DFT results

r2SCAN+rVV10 predicts that Na$_2$Y$_2$ZrSe$_6$ (No. 12) has an energy above the ground-state hull of 24 meV/atom, an E$_{coh}$ of 4.87 eV per atom and a ρ of 4.53 g/cm3.